First-principles data

Zn4Fe5 (No. 139) | r²SCAN | magnetization M 1.44 μB/atom
InGeAs (No. 44) | HSE06 | theoretical minimum direct energy gap 0.34 eV
Ag2Ba (No. 141) | r²SCAN | ΔHf -0.27 eV per atom
Fe2Zn2OTe3(001) surface (No. 115), terminated by a half layer of Te, with Fe, Te and Fe beneath and, on the other side, terminated by a half layer of Te, with Zn beneath | r²SCAN | mean surface excess energy per unit area 0.44 J/m2 | half the trace of the mean surface stress tensor (tensile positive) -1.7 N/m
CuPd4La2P3 (No. 115) | r²SCAN | ε″ (interband, 3 eV) 12 | ε″ (interband, 5 eV) 7.9
AgCu3ScMg (No. 160) | HSE06 | bulk elastic modulus 92 GPa
AlGa2Mn5 (No. 139) | r²SCAN | magnetization M 0.00 μB/atom
SnAl4In3Ba2 (No. 115) | r²SCAN | avg. Bader charge (Ba) 1.24 e | avg. Bader charge (In) -0.99 e | avg. Bader charge (Al) 0.39 e | avg. Bader charge (Sn) -1.06 e
GdAg2 (I4/mmm) | r2SCAN+D3 (remark: in its own antiferromagnetic order) | magnetization M 0.00 μB/atom
sulphur dioxide (SO2) (No. 41) | r²SCAN | average electron effective mass 2.98 m0
zinc phosphorus trisulfide (Zn2P2S6) (No. 12) | HSEsol | theoretical minimum direct energy gap 3.54 eV
C12H8N4Nd2O14 (C2/c) | r2SCAN+rVV10 (remark: 4f levels left out) | 1L electron affinity 2.75 eV | single-layer thickness (outermost atoms, center to center) 10.93 Å | stacking period per layer in the parent crystal 10.28 Å | minimum interlayer atom–atom distance 1.70 Å
InGeS3 (No. 12) | HSE06+SOC | 900 K thermoelectric power (TEP) without doping -540 μV K⁻¹
In2CuAsSe2 (No. 119) | r2SCAN+rVV10 | wavelength at the reflectance minimum 660 nm | reflectance R(λ_dip) 29 %
U2Na2SiO8F2 (No. 141) | r²SCAN | mean phonon frequency ⟨ω⟩ for Na atoms 143 1/cm | mean phonon frequency ⟨ω⟩ for U atoms 153 1/cm | mean phonon frequency ⟨ω⟩ for Si atoms 590 1/cm | mean phonon frequency ⟨ω⟩ for O atoms 436 1/cm | mean phonon frequency ⟨ω⟩ for F atoms 249 1/cm
Li2CsF3 (No. 71) | r²SCAN | lowest optical phonon frequency at Γ (imaginary shown as negative) 104.1 1/cm
Zn2TiO4 (P4322) | r²SCAN | VB1–VB2 splitting 0.00 eV
Ti2N2O (No. 12), on the lattice of Hf2N2O | HSE06 | lowest optical phonon frequency at Γ (imaginary shown as negative) -200.7 1/cm
C12H8Cl2MnN4 (P21/c) | HSE06 | theoretical E_gap 3.21 eV
CdAg2GeTe2Se2 (No. 5), indium incorporated on the cadmium sublattice | HSE06 | (+/0) thermodynamic transition level above the valence band edge 0.79 eV | donor ionization energy (+/0) 0.01 eV
Fe6Ge2B (No. 189) | r²SCAN | width of the hyperbolic frequency range 0.00 eV | mean imaginary part of the interband dielectric function from 800 to 2500 nm 44
tantalum diselenide (TaSe2) (No. 186) | r2SCAN+rVV10 | ε′(633 nm) -0.60 | imaginary dielectric function ε2(633 nm) 4.2
Cu2Nb (No. 227) | r²SCAN | magnetization M 0.44 μB/atom
IrCr3V4 (No. 123) | HSEsol | density of states within about 0.4 eV of the Fermi energy 0.433 states/eV per atom